DFT results

* Mg2Cd3Se5 (R-3m): PET-OMAD-S (machine-learned potential) softest optical mode frequency at q = 0 (negative if unstable) 42.29 cm-1
* monoclinic Tl3Pm2ErTe6 (C2/m): HSE06 (remark: 4f levels left out) calculated bandgap 0.93 eV